* cubic Ti3TaC4 (Pm-3m, No. 221): PBEsol unit cell volume 81.66 Å³, number of formula units Z 1
* tetragonal LuMgNO (P4/mmm, No. 123): PBEsol unit cell volume (Z = 1) 47.01 Å³, volume per atom 11.75 Å³
* RbTaO3 (Amm2): PBEsol unit cell volume 130.9 Å³, number of formula units Z 2, volume per atom 13.09 Å³
* rhombohedral ZnMg4S3Se2 (R3m, No. 160): PET-OMat-S (machine-learned potential) unit cell volume (hexagonal axes) 718.9 Å³, number of formula units Z 3, volume per atom 23.96 Å³